When ordered In0.75Ga0.25P (Pm-3m, no. 221) is calculated with PBEsol (remark: doubtful: the cell and its end members may not have kept one structure), the enthalpy of mixing ΔH_mix from the Fm-3m end members InP and GaP is 33.74 meV/atom.